Simulation summary

Compound, Space group, Functional, Remark, Bulk-to-shear modulus ratio, Longitudinal sound velocity [km s⁻¹], Transverse wave speed cT [km s⁻¹], Average sound velocity [km s⁻¹], Debye temperature [K], Minimum lattice thermal conductivity κ_min [W/m·K]
Sb3 Sc2 Y1, I4/mmm, r2SCAN+rVV10, "metallic, and in good metals electrons carry most of the heat", 1.69, 4.68, 2.69, 2.99, 298, 0.63
Mg2 Sc1 Zn6, P6/mmm, DFT-r2SCAN, "metallic, and in good metals electrons carry most of the heat", 1.94, 4.75, 2.62, 2.92, 341, 0.85
Ir1 Zn5, Cmmm, DFT-r2SCAN, "metallic, and in good metals electrons carry most of the heat", 2.83, 4.32, 2.12, 2.38, 295, 0.83
Al11 Cu1 La1, C2/m, DFT-r2SCAN, "metallic, and in good metals electrons carry most of the heat", 2.37, 6.03, 3.13, 3.51, 404, 1.0
As1 Bi1 La4 Te2, P2/m, r2SCAN+rVV10, "metallic, and in good metals electrons carry most of the heat", 1.84, 3.91, 2.19, 2.44, 226, 0.45
Cu1 Mn1 O4 V1, Cmcm, r2SCAN+U, -, 2.86, 6.09, 2.98, 3.34, 440, 1.3
CaMg8Ga4, I4/mmm, DFT-r2SCAN, "metallic, and in good metals electrons carry most of the heat", 1.79, 5.12, 2.90, 3.22, 348, 0.80
Ba2SiTe2Se2, P21/m, r2SCAN+rVV10, -, 1.94, 3.17, 1.75, 1.95, 181, 0.36
CuAsOSe, P21, DFT-r2SCAN, -, 1.54, 2.97, 1.75, 1.94, 218, 0.51
C8H18N3S3V, P21, r2SCAN+rVV10, -, 1.83, 3.72, 2.09, 2.33, 328, 0.98
Ca2 Co1 O5 Pd1, Cmc21, r2SCAN+U, -, 2.43, 6.02, 3.10, 3.47, 457, 1.3
TaCoIrAl, F-43m, DFT-r2SCAN, -, 2.32, 5.28, 2.76, 3.09, 379, 1.0
Ir1 V7, I4/mmm, DFT-r2SCAN, "metallic, and in good metals electrons carry most of the heat", 3.15, 6.09, 2.88, 3.24, 408, 1.2
In1 Se2 Sr1, P4/mmm, r2SCAN+rVV10, "metallic, and in good metals electrons carry most of the heat", 2.37, 3.84, 2.00, 2.24, 220, 0.47
Ca2Ir12Si7, P-6, DFT-r2SCAN, "metallic, and in good metals electrons carry most of the heat", 2.50, 5.14, 2.63, 2.94, 356, 0.96
Ca2 O8 Pd3, C2/m, DFT-r2SCAN, -, 2.74, 6.01, 2.98, 3.34, 426, 1.2